According to DFT-r2SCAN, titanium tritelluride (TiTe3) (space group #123) has a cell volume V of 115.5 Å³ and a number of atoms in the cell of 4. According to DFT-r2SCAN, inverse perovskite barium lithium fluoride has a cell volume V of 63.10 Å³ and a number of atoms in the cell of 5. At the DFT-PBEsol level, C4HfNbTa2 (space group #8) shows a cell volume V of 179.8 Å³, a number of atoms in the cell of 16 and a volume per atom of 11.24 Å³. At the DFT-PBEsol level, rocksalt scandium(III) nitride (space group #225) (remark: doubtful) shows a cell volume V of 88.99 Å³ and a number of atoms in the cell of 8. At the r2SCAN+U level, Mg2NiO3 (space group #12) shows a cell volume V (24 atoms) of 221.5 Å³. At the DFT-PBEsol level, Br2ClCsPb (space group #123) shows a cell volume V of 193.3 Å³, a number of formula units Z of 1 and a volume per atom of 38.65 Å³. According to DFT-PBE, CdMgO4Zn2 (space group #8) has a cell volume V (16 atoms) of 214.7 Å³. At the DFT-PBEsol level, BaCl6NiZn (space group #149) shows a cell volume V (9 atoms) of 225.3 Å³. At the DFT-r2SCAN level, BNV3 (space group #63) shows a cell volume V of 196.0 Å³ and a number of atoms in the cell of 20. According to DFT-r2SCAN, H7Ni2Yb (space group #12) has a cell volume V of 152.2 Å³ and a number of atoms in the cell of 20. At the DFT-r2SCAN level, Li3PuSb2 (space group #164) shows a cell volume V (Z = 1) of 133.3 Å³ and a volume per atom of 22.22 Å³. According to DFT-r2SCAN, PtSnTe (space group #198) has a cell volume V of 280.3 Å³, a number of formula units Z of 4 and a volume per atom of 23.36 Å³. According to r2SCAN+U+rVV10, CoCl2·4H2O (space group #14) has a cell volume V (60 atoms) of 583.8 Å³ and a volume per atom of 9.730 Å³. According to DFT-HSE06, BeSiO3 (space group I-42d) has a cell volume V of 408.0 Å³ and a number of atoms in the cell of 40. At the HSE06+D3 level, lautite (CuAsS) (space group Pnma) shows a cell volume V (12 atoms) of 224.4 Å³. According to DFT-r2SCAN, TlAc2OsO8 (space group P-1) has a cell volume V (12 atoms) of 183.2 Å³ and a volume per atom of 15.27 Å³.